First-principles data

[DFT-PBEsol] tetragonal intermetallic Ni₃Pt₄Zn (space group I4/mmm): minority-spin transport electron-phonon coupling constant = 0.41